BiCuOSe [P4/nmm, #129]; r2SCAN; unit cell volume (Z = 2): 138.6 Å³
Nb3Ru4Cu [I4/mmm]; PBEsol; unit cell volume (16 atoms): 236.0 Å³
CuNb3O8 [P21/c]; LAK; unit cell volume (48 atoms): 576.0 Å³; volume per atom: 12.00 Å³
L12 Au3Ni [Pm-3m, #221]; EAM (force field); unit cell volume (4 atoms): 62.37 Å³
Au3CuMn [C2/c, #15]; r2SCAN; unit cell volume (20 atoms): 318.2 Å³
Al2As2Cs2O7 [Imm2, #44]; r2SCAN; unit cell volume: 490.4 Å³; number of atoms in the cell: 26
InNi [P6/mmm, #191]; BEEF-vdW; unit cell volume (Z = 3): 108.5 Å³; volume per atom: 18.08 Å³
Ge3SSe2 [P-3m1]; PBEsol; unit cell volume: 123.9 Å³; number of atoms in the cell: 6
Cu5Ge2Se7 [C2]; r2SCAN; unit cell volume (28 atoms): 595.3 Å³; volume per atom: 21.26 Å³
Bi7ILa8O32 [P1, #1]; r2SCAN; unit cell volume (48 atoms): 715.2 Å³
La2CoSnO6 [C2/m]; r2SCAN+U; unit cell volume (20 atoms): 262.2 Å³; volume per atom: 13.11 Å³
Pt2Cd2SeTe3 [I4/mmm]; r2SCAN; unit cell volume: 373.3 Å³; number of formula units Z: 2